Q: What does PET-OMat-S (machine-learned potential) give for SrPdNiGa₅ (Imm2) (+2.25% shear, axes [100] and [001])?
A: The energy relative to the unstrained cell is 0.860 meV/atom and the shear stress is 0.664 GPa.

Q: What does DFT (PBEsol) give for Ti₅Co₂ (C2/c) (uniaxial strain ε = -1% along [010])?
A: The energy relative to the unstrained cell is -0.048 meV/atom and the uniaxial stress, positive in tension is -0.637 GPa.

Q: What does SCAN+rVV10 give for SiS₂ (Pna2₁) (under biaxial strain of +1.5% in the (001) plane)?
A: The energy relative to the unstrained cell is 2.154 meV/atom and the mean in-plane stress, positive in tension is 1.242 GPa.

Task: estimate the r²SCAN+D3(BJ)-ATM result for monoclinic benzene (C₆H₆) (under biaxial strain of -1.5% in the (001) plane).
Answer: energy relative to the unstrained cell 0.161 meV/atom and mean in-plane stress, positive in tension -0.186 GPa

Q: What does PET-OMat-S (machine-learned potential) give for CoNiAgSb₄ (C2/m) (under biaxial strain of -1% in the (010) plane)?
A: The energy relative to the unstrained cell is 1.392 meV/atom and the mean in-plane stress, positive in tension is -1.070 GPa.

Task: estimate the DFT (PBEsol) result for Mn₂Ga₂Si (P-3m1) (under biaxial strain of -3% in the (0001) plane).
Answer: energy relative to the unstrained cell 29.06 meV/atom and mean in-plane stress, positive in tension -11.69 GPa

Task: estimate the HSE06 hybrid DFT result for Si₄GeC₃ (P-43m) (under biaxial strain of +1.6% in the (001) plane).
Answer: energy relative to the unstrained cell 6.540 meV/atom and mean in-plane stress, positive in tension 5.114 GPa

Q: What does GFN1-xTB (tight binding) give for Ga₃AlN₄ (I-42m) (under biaxial strain of +2.4% in the (001) plane)?
A: The energy relative to the unstrained cell is 6.573 meV/atom and the mean in-plane stress, positive in tension is 3.362 GPa.

Task: estimate the DFT-LDA result for Zn6S3Se2Te (P3m1) (+1.5% biaxial strain in the (0001) plane).
Answer: energy relative to the unstrained cell 4.267 meV/atom and mean in-plane stress, positive in tension 2.077 GPa

Q: What does r2SCAN meta-GGA give for α-V₂O₅ (ε_biax = +3% in the (100) plane, all other strains zero)?
A: The energy relative to the unstrained cell is 10.40 meV/atom and the mean in-plane stress, positive in tension is 4.011 GPa.

Q: What does TM give for cubic Mg₂Si (ε_biax = +2% in the (111) plane, all other strains zero)?
A: The energy relative to the unstrained cell is 7.543 meV/atom and the mean in-plane stress, positive in tension is 2.804 GPa.

Task: estimate the DFT (PBEsol) result for rutile SnO2 (P42/mnm) (+0.8% uniaxial strain along [110]).
Answer: energy relative to the unstrained cell 0.787 meV/atom and uniaxial stress, positive in tension 2.574 GPa

Q: What does MACE-MPA-0+D3(BJ) (machine-learned potential) give for β-SrGeP₂O₈ (uniaxial strain ε = +0.5% along [010])?
A: The energy relative to the unstrained cell is 0.201 meV/atom and the uniaxial stress, positive in tension is 1.035 GPa.

Task: estimate the r2SCAN meta-GGA result for Ga₂MoWO₈F₂ (P-4m2) (uniaxial strain ε = -1.6% along [100]).
Answer: energy relative to the unstrained cell 1.999 meV/atom and uniaxial stress, positive in tension -3.036 GPa

Task: estimate the r²SCAN-L result for Zr₃Au₂In (P4/mmm) (uniaxial strain ε = +1% along [001]) (remark: doubtful).
Answer: energy relative to the unstrained cell 0.524 meV/atom

Q: What does PET-OMat-S (machine-learned potential) give for zinc-blende SiGe (+2% axial strain along [001] at fixed cross-section)?
A: The energy relative to the unstrained cell is 3.517 meV/atom and the uniaxial stress, positive in tension is 2.529 GPa.

Q: What does r2SCAN meta-GGA give for LaZnPO (R-3m) (-4.5% axial strain along [11-20] at fixed cross-section)?
A: The energy relative to the unstrained cell is 22.87 meV/atom and the uniaxial stress, positive in tension is -9.122 GPa.

Task: estimate the PET-MAD-S 1.6 (machine-learned potential) result for U₃Si (I4/mcm) (under biaxial strain of +2.4% in the (100) plane).
Answer: energy relative to the unstrained cell 16.57 meV/atom and mean in-plane stress, positive in tension 5.568 GPa

Task: estimate the SevenNet-0 (machine-learned potential) result for MnGa₂S₄ (I-4) (under biaxial strain of -3% in the (001) plane).
Answer: energy relative to the unstrained cell 5.859 meV/atom and mean in-plane stress, positive in tension -1.426 GPa

Task: estimate the DFT (PBEsol) result for K₂PtS₂ (Immm) (ε_biax = +3% in the (010) plane, all other strains zero).
Answer: energy relative to the unstrained cell 14.26 meV/atom and mean in-plane stress, positive in tension 3.043 GPa

Q: What does rVV10 give for LaFClI (R3m) (under biaxial strain of -0.75% in the (0001) plane)?
A: The energy relative to the unstrained cell is 1.208 meV/atom and the mean in-plane stress, positive in tension is -0.942 GPa.

Q: What does rev-vdW-DF2 give for BiAs2InSe2Te4 (Pm) (-1.5% biaxial strain in the (001) plane)?
A: The energy relative to the unstrained cell is 2.889 meV/atom and the mean in-plane stress, positive in tension is -1.078 GPa.

Task: estimate the MACE-MPA-0 (machine-learned potential) result for CsK₄CuO₂Se (P4/mmm) (+1.5% axial strain along [001] at fixed cross-section).
Answer: energy relative to the unstrained cell 1.070 meV/atom and uniaxial stress, positive in tension 0.737 GPa

Q: What does TPSS give for AlBAs₂ (R3m) (under biaxial strain of +1% in the (0001) plane)?
A: The energy relative to the unstrained cell is 2.043 meV/atom and the mean in-plane stress, positive in tension is 1.752 GPa.